Simulation summary

r2SCAN+rVV10 run on tetragonal TcKP (space group P4/nmm, No. 129) finished: ΔE_f = -0.46 eV per atom
r2SCAN run on Y2Pt4ZnGe3 (space group P-4m2) finished: average Bader charge of Y = 1.85 e, average Bader charge of Pt = -1.21 e, average Bader charge of Zn = 0.37 e, average Bader charge of Ge = 0.26 e
r2SCAN run on triclinic ZrHf3Sr4O12 (space group P-1, No. 2) finished: bulk modulus (K) = 165 GPa
r2SCAN+rVV10 run on C8H12N2NiO4S (space group Pmc21) finished: total magnetic moment per atom = 0.07 Bohr magnetons per atom
HSE06 run on tetragonal ZnCu2CaBa2O6 (space group P4/mmm, No. 123) finished: maximum absolute site-projected moment within Cu spheres = 0.65 μB
r2SCAN run on monoclinic GaCu2Se2S (space group Cc, No. 9) finished: bulk elastic modulus = 76 GPa
r2SCAN run on MoO3 (space group Pna21), at 300 K finished: median speed of heat-carrying phonons along the highest-κ direction = 2.8 km/s, median phonon lifetime (heat-carrying modes, κ_max direction) = 2.3 ps
r2SCAN+rVV10 run on monoclinic UMgTl2Te4 (space group P2/m, No. 10) finished: total magnetic moment per atom = 0.00 Bohr magnetons per atom
rMGGAC run on ZrV2B6 (space group P6/mmm), on the lattice of NbV2B6 (remark: doubtful: the run may have ended in a false, metastable or unconverged electronic or spin state) finished: average DOS within approximately ±0.2 eV of the Fermi level = 0.359 states/eV per atom
PBEsol run on rhombohedral Ge7Si4C3 (space group R3m, No. 160), +1.6% (0001) biaxial strain finished: volume = 17.5 Å³/atom
r2SCAN+rVV10 run on orthorhombic InYBa2S5 (space group Cmc2_1, No. 36) finished: bulk-to-shear modulus ratio = 1.73, longitudinal sound velocity v_L = 4.21 km/s, v_t = 2.41 km/s, mean sound velocity v_m = 2.67 km/s, θ_D = 267 K, minimum lattice thermal conductivity = 0.56 W/(m K)
an independent-particle absorption spectrum (r2SCAN+rVV10, shifted to HSE06's gap) run on orthorhombic Ag2SrSiSe4 (space group I222, No. 23) finished: calculated absorption onset relative to the band gap = 1.38 eV, optical anisotropy Δn (589 nm) = 0.307, refractive index at a wavelength of 589 nm = 2.84
r2SCAN + SOC run on rhombohedral VMnLi2F6 (space group R3, No. 146) finished: μ_orb of V (spins ∥ c) = -0.027 μB, m_orb(V) for M ∥ a = -0.026 μB
r2SCAN+rVV10 run on BiAuS2 (space group R-3m) finished: occupation n_6s per Bi atom = 2.0, occupied Bi 6s band centre relative to the VBM = -10.14 eV, occupation n_6p per Bi atom = 2.1, occupation n_5d per Au atom = 9.6, occupied Au 5d band centre relative to the VBM = -2.83 eV, occupation n_3p per S atom = 4.7
r2SCAN run on orthorhombic KInF4 (potassium tetrafluoroindate) (space group Pnma, No. 62) finished: stiffness coefficient c11 = 43.9 GPa, stiffness coefficient c12 = 18.5 GPa, stiffness coefficient c13 = 16.6 GPa, stiffness coefficient c22 = 93.5 GPa, stiffness coefficient c23 = -1.5 GPa, stiffness coefficient c33 = 82.0 GPa
r2SCAN run on orthorhombic Ir2MgCa2 (space group Immm, No. 71) finished: real part of the dielectric function at 633 nm = 0.86, imaginary dielectric function ε_2(633 nm) = 13
r2SCAN+rVV10 run on monoclinic AgLa4Te3 (space group P2/c, No. 13) finished: N(E_F) including spin-orbit coupling = 0.82 per eV per atom
band alignment in G0W0 (on r2SCAN's bands) run on tetragonal LiNH2 (lithium amide) (space group P-42_1m, No. 113), (001) face finished: surface G₀W₀ ionization energy (IE) of the lowest-energy facet = 6.74 eV, surface electron affinity from one-shot GW = 0.17 eV
GFN1-xTB (tight binding) run on trigonal AlIn2P2As (space group P3m1, No. 156) finished: Voigt–Reuss–Hill shear modulus = 21.56 GPa, VRH-averaged elastic modulus E = 58.16 GPa, elastic stiffness coefficient c11 = 101.2 GPa, elastic stiffness coefficient c12 = 53.36 GPa, elastic stiffness coefficient c13 = 44.16 GPa, elastic stiffness coefficient c33 = 93.60 GPa
r2SCAN run on orthorhombic Al2In2NAs3 (space group Pmm2, No. 25), uniaxial strain ∥ [001]: +2% finished: volume = 21.8 Å³/atom
r2SCAN run on monoclinic ZrYO3 (space group C2, No. 5) finished: Fröhlich polaron coupling constant for holes = 5.23, averaged LO-phonon energy E_LO = 60 meV
r2SCAN run on hexagonal Nb5N6 (space group P6_3/mcm, No. 193), interstitial Ne atom (Ne_i) finished: interstitial neon binding energy = -2.44 eV, V(host + one Ne atom) − V(host) = 5.8 Å³, change in total magnetic moment of the cell on adding one Ne atom = 0.00 μB
r2SCAN run on orthorhombic BeEu3O5 (space group Pnma, No. 62) finished: net magnetization = 2.02 T, spin polarisation at the Fermi level = 100 %
r2SCAN run on trigonal ZnCoKH6 (space group P312, No. 149) finished: average Bader charge of K = 0.84 e, average Bader charge of Co = 0.48 e, average Bader charge of Zn = 0.92 e, average Bader charge of H = -0.37 e
r2SCAN with HSE06 band edges run on CeSiO4 (space group I41/amd), N on O's site finished: 300 K emission peak width (FWHM) for capture of a VBM hole by the -1 charge state = 0.57 eV
G0W0 with spin-orbit coupling run on tetragonal PbBaF4 (space group P4/mmm, No. 123) finished: calculated bandgap = 6.47 eV
HSE06 + SOC run on orthorhombic ScCuBaS3 (space group Cmcm, No. 63) finished: Seebeck coefficient α at 900 K without doping = -228 μV K⁻¹
r2SCAN run on K4Np3MoO12 (space group Im-3m) finished: net spin magnetisation including spin-orbit coupling = 2.80 μB per formula unit
r2SCAN+rVV10 run on rhombohedral SnPo (space group R3m, No. 160) finished: ΔE_f = -0.15 eV per atom
r2SCAN+D4 run on delafossite silver aluminate (space group R-3m, No. 166), +2.4% (10-10) biaxial strain finished: strain energy = 16.42 meV atom⁻¹, average in-plane stress (tensile positive) = 9.543 GPa
r2SCAN run on tetragonal Bi3Pd12La (space group P4/mmm, No. 123) finished: ε_2 at 0.5 eV excluding the intraband (Drude) term = 65, ε_2 at 0.75 eV excluding the intraband (Drude) term = 54, ε_2 at 1 eV excluding the intraband (Drude) term = 33, ε_2 at 1.25 eV excluding the intraband (Drude) term = 28, ε_2 at 1.5 eV excluding the intraband (Drude) term = 26, ε_2 at 2 eV excluding the intraband (Drude) term = 30
r2SCAN+rVV10 with HSE06 band edges run on monoclinic MgMoO4(110)/cubic Si(111) stack finished: valence-band offset (MgMoO4 minus Si) = -3.81 eV, conduction-band offset (MgMoO4 minus Si) = 0.194 eV